DFT results

## Y3Rh9Sn3B2 [P-62m]
r²SCAN results
formation energy relative to the convex hull: 0.0 meV per atom
cohesive energy E_c: 5.70 eV atom⁻¹
DOS at E_F: 0.31 per eV per atom
γ_bare: 12.2 mJ/(mol K²)
calculated density: 9.68 g/cm3
formation energy with SOC: -0.789 eV atom⁻¹

## ErAu2 [I4/mmm]
r²SCAN results
remark: 4f levels left out
formation energy relative to the convex hull: 0.0 meV per atom
DOS at E_F: 0.32 per eV per atom
γ_bare: 2.28 mJ/(mol K²)
calculated density: 15.36 g/cm3
formation energy with SOC: -0.963 eV atom⁻¹

## monoclinic RuAsTe [P2_1/c, monoclinic]
r²SCAN results
phonon entropy at 50 K: 5.4 J/(mol K)
phonon entropy at 100 K: 24.6 J/(mol K)
phonon entropy at 200 K: 62.1 J/(mol K)
phonon entropy at 298 K: 88.8 J/(mol K)
phonon entropy at 600 K: 139.2 J/(mol K)
phonon entropy at 1000 K: 177.0 J/(mol K)

## GdTiGe [I4/mmm]
r²SCAN results
formation energy relative to the convex hull: 0.0 meV per atom
cohesive energy E_c: 5.00 eV atom⁻¹
DOS at E_F: 0.32 per eV per atom
γ_bare: 2.28 mJ/(mol K²)
calculated density: 7.15 g/cm3

## Sc2SbS [R-3m]
r²SCAN results
formation energy relative to the convex hull: 75 meV per atom
cohesive energy E_c: 4.94 eV atom⁻¹
DOS at E_F: 0.47 per eV per atom
γ_bare: 4.40 mJ/(mol K²)
calculated density: 4.75 g/cm3
formation energy with SOC: -1.556 eV atom⁻¹

## tetragonal TiPd5Al [P4/mmm, tetragonal]
r²SCAN results
formation energy relative to the convex hull: 48 meV per atom
cohesive energy E_c: 4.79 eV atom⁻¹
DOS at E_F: 0.20 per eV per atom
γ_bare: 3.29 mJ/(mol K²)
calculated density: 9.41 g/cm3

## monoclinic VMnPd3 [C2/c, monoclinic]
r²SCAN results
formation energy relative to the convex hull: 47 meV per atom
cohesive energy E_c: 4.40 eV atom⁻¹
DOS at E_F: 0.59 per eV per atom
γ_bare: 6.95 mJ/(mol K²)
calculated density: 9.64 g/cm3

## orthorhombic ordered Na0.5Li0.5SnS2 [Fmm2, orthorhombic]
r²SCAN results
formation energy relative to the convex hull: 91 meV per atom
cohesive energy E_c: 3.44 eV atom⁻¹
DOS at E_F: 0.14 per eV per atom
γ_bare: 1.28 mJ/(mol K²)
calculated density: 3.68 g/cm3
formation energy with SOC: -0.811 eV atom⁻¹

## amorphous Si53Zn38B9 oxide
r2SCAN+rVV10 results
remark: a learned potential made the glass
vibrational entropy at 300 K: 2.06 k_B per atom
zero-point vibrational energy: 92.8 meV per atom

## Co(SO4)2 [C2/m]
r2SCAN+U+rVV10 results
heat capacity at constant volume (50 K): 29 J/(mol K)
heat capacity at constant volume (100 K): 67 J/(mol K)
heat capacity at constant volume (200 K): 129 J/(mol K)
heat capacity at constant volume (298 K): 172 J/(mol K)
heat capacity at constant volume (600 K): 234 J/(mol K)
heat capacity at constant volume (1000 K): 257 J/(mol K)

## BaSbO(BO3) [Pnma]
r²SCAN results
phonon entropy at 50 K: 19.6 J/(mol K)
phonon entropy at 100 K: 54.6 J/(mol K)
phonon entropy at 200 K: 115.5 J/(mol K)
phonon entropy at 298 K: 161.0 J/(mol K)
phonon entropy at 600 K: 259.7 J/(mol K)
phonon entropy at 1000 K: 342.3 J/(mol K)

## trigonal ZrMo2SiC4 [P3m1, trigonal]
PBEsol+DMFT results
γ: 6.792 mJ/(mol K²)

## cubic ScMgAgAu [F-43m, cubic]
r²SCAN results
formation energy relative to the convex hull: 0.0 meV per atom
cohesive energy E_c: 3.55 eV atom⁻¹
DOS at E_F: 0.53 per eV per atom
γ_bare: 4.96 mJ/(mol K²)
calculated density: 8.38 g/cm3
formation energy with SOC: -0.558 eV atom⁻¹

## Pd3Zn2Al [P-3m1]
r²SCAN results
formation energy relative to the convex hull: 13 meV per atom
cohesive energy E_c: 3.83 eV atom⁻¹
DOS at E_F: 0.36 per eV per atom
γ_bare: 5.16 mJ/(mol K²)
calculated density: 9.42 g/cm3

## monoclinic Ni2Rh6Zn [C2/c, monoclinic]
r²SCAN results
formation energy relative to the convex hull: 60 meV per atom
cohesive energy E_c: 4.86 eV atom⁻¹
DOS at E_F: 1.25 per eV per atom
γ_bare: 26.46 mJ/(mol K²)
calculated density: 11.23 g/cm3

## tetragonal VGeP [P4/nmm, tetragonal]
PBEsol+DMFT results
γ: 3.051 mJ/(mol K²)

## rhombohedral Ca3AgZn8 [R3m, rhombohedral]
r²SCAN results
formation energy relative to the convex hull: 59 meV per atom
cohesive energy E_c: 1.97 eV atom⁻¹
DOS at E_F: 0.37 per eV per atom
γ_bare: 10.6 mJ/(mol K²)
calculated density: 5.67 g/cm3

## orthorhombic NiIrSi [Pnma, orthorhombic]
r²SCAN results
formation energy relative to the convex hull: 44 meV per atom
cohesive energy E_c: 6.02 eV atom⁻¹
DOS at E_F: 0.66 per eV per atom
γ_bare: 4.71 mJ/(mol K²)
calculated density: 12.69 g/cm3
formation energy with SOC: -0.526 eV atom⁻¹

## Nb3P2 [Pnma]
r²SCAN results
formation energy relative to the convex hull: 33 meV per atom
cohesive energy E_c: 6.19 eV atom⁻¹
DOS at E_F: 0.52 per eV per atom
γ_bare: 6.10 mJ/(mol K²)
calculated density: 7.11 g/cm3

## rhombohedral Ni2PtAg3Bi6 [R-3, rhombohedral], -1% biaxial strain in the (0001) plane
PBEsol+DMFT results
γ: 12.07 mJ/(mol K²)

## InPd4BiSb2 [Cm], Cm order
PBEsol+DMFT results
γ: 6.488 mJ/(mol K²)

## L12 Ni3Ge [Pm-3m]
PBEsol+DMFT results
γ: 7.696 mJ/(mol K²)

## CuRhBr6 [C2/m]
r2SCAN+rVV10 results
formation energy relative to the convex hull: 73 meV per atom
cohesive energy E_c: 2.72 eV atom⁻¹
DOS at E_F: 0.60 per eV per atom
γ_bare: 11.28 mJ/(mol K²)
calculated density: 5.21 g/cm3

## monoclinic NiCuS4 [C2/c, monoclinic], free-standing 2D crystal, 2 layers
PBEsol+DMFT results
γ: 14.388 mJ/(mol K²)